When Al₂In₂Eu (space group Imm2, No. 44) is calculated with SevenNet-l3i5 (machine-learned potential), the unit cell volume (10 atoms) is 249.5 Å³.

When GaCdHf₄C₂ (space group P6̄m2, No. 187) is calculated with GGA-PBEsol, the unit cell volume is 132.2 Å³ and the number of atoms in the cell is 8.

When CrNb₂B₂ (space group P4/mbm, No. 127) is calculated with MACE-MPA-0 (machine-learned potential), the unit cell volume is 114.7 Å³ and the number of formula units Z is 2.

We ran r2SCAN meta-GGA on AuNaRbBr₄ (space group Pmmm, No. 47) and found that its unit cell volume is 232.6 Å³, its number of formula units Z is 1 and its volume per atom is 33.23 Å³.

We ran GGA-PBE on Ni₄TmB (space group P6/mmm, No. 191) and found that its unit cell volume is 145.8 Å³, its number of formula units Z is 2 and its volume per atom is 12.15 Å³.

When Ba₂Zn₂PBiO (space group Cm, No. 8) is calculated with r2SCAN meta-GGA, the unit cell volume (Z = 2) is 342.6 Å³ and the volume per atom is 24.47 Å³.

We ran r2SCAN meta-GGA on PtNi₂V (space group I4/mmm, No. 139) and found that its unit cell volume is 97.92 Å³ and its number of formula units Z is 2.

When Mo₂WReS₈ (space group P6̄m2, No. 187) is calculated with GFN1-xTB (tight binding) (remark: doubtful: it relaxed to a cell whose proportions differ from the given one's by over 8%), the unit cell volume (Z = 1) is 209.5 Å³.